HSE06 run on Ir2SrSi2 (P4/nmm) finished: computed Eg = 0.00 eV
LAK run on Mo4TaTi (F-43m) finished: computed Eg = 0.00 eV
LDA run on Rh5Co3 (P4/mmm) finished: computed Eg = 0.00 eV
HSE06 run on ZnB2O4 (I-4) finished: computed Eg = 6.94 eV
HSE06 run on HfMoZrCN2 (Cmcm), at 8 GPa finished: computed Eg = 0.00 eV
HSE06 run on MgSr2Br6 (P2_1/c) finished: computed Eg = 5.61 eV
r2SCAN run on CoDyC (P4_2/mmc) (remark: 4f levels left out) finished: computed Eg = 0.00 eV
HSEsol run on CdMg2TeSe2 (Cmc2_1) finished: computed Eg = 2.74 eV